DFT results

Formula & Space group & Method & Result \\
\hline
HfTiCu₂Si₄ & P4mm, tetragonal & PET-OMAD-S (machine-learned potential) & unit cell volume 112.6 Å³; number of formula units Z 1 \\
Y₅Sb₃F & P6₃/mcm, hexagonal & r²SCAN & volume of the conventional unit cell 436.0 Å³; number of formula units Z 2; volume per atom 24.22 Å³ \\
V3Se3S & P21/m & r²SCAN & volume of the conventional unit cell (14 atoms) 290.6 Å³ \\
K₂AgFeF₆ & Fm-3m, cubic & r²SCAN & conventional cell volume 628.8 Å³; number of formula units Z 4 \\
RhPt & R-3m & PET-OMat-S (machine-learned potential) & conventional cell volume (hexagonal axes, 6 atoms) 88.95 Å³ \\
Rb₂ThF₆ & P-62m, hexagonal & r²SCAN & volume of the conventional unit cell (9 atoms) 156.3 Å³; volume per atom 17.37 Å³ \\
ordered ReSTe₀.₂₅Se₀.₇₅ & R3m, rhombohedral & GGA-PBEsol & unit-cell volume (hexagonal axes, 36 atoms) 686.8 Å³; volume per atom 19.08 Å³ \\
ordered In₀.₅Ga₀.₅YN₂ & P-42m, tetragonal & WC & conventional cell volume 124.7 Å³; number of atoms in the cell 8; volume per atom 15.59 Å³ \\
Hf3Au2 & P4/nmm & r²SCAN & unit-cell volume (Z = 2) 199.6 Å³ \\
C12H12Cl4Cu2N6 & C2/c & r²SCAN+rVV10 & unit cell volume 1639 Å³; number of formula units Z 4 \\
orthorhombic sodium hydroxide & - & LDA & volume of the unit cell (12 atoms) 114.0 Å³ \\
Fe2Rh3Cu & P-3m1 & r²SCAN & unit cell volume (12 atoms) 157.9 Å³ \\
Nb₃PtS₈ & P-3m1, trigonal & r²SCAN+D3(BJ) & cell volume V (12 atoms) 231.8 Å³; volume per atom 19.32 Å³ \\
ScGeSe & P4/nmm & r²SCAN & cell volume V (6 atoms) 117.7 Å³ \\
CdTa₂F₁₂ & P-1, triclinic & r²SCAN+rVV10 & volume of the conventional unit cell 210.8 Å³; number of atoms in the cell 15 \\
TlAgHgSe₃ & Cm, monoclinic & HSE & conventional cell volume (12 atoms) 352.9 Å³; volume per atom 29.41 Å³ \\